## rhombohedral ordered Sc₀.₂₅In₀.₂₅Ga₀.₅N (R-3m)
r²SCAN results
unit-cell volume (hexagonal axes, 24 atoms): 257.6 Å³

## trigonal CaInSiH (P3m1)
PBEsol results
unit-cell volume: 76.47 Å³
number of atoms in the cell: 4
volume per atom: 19.12 Å³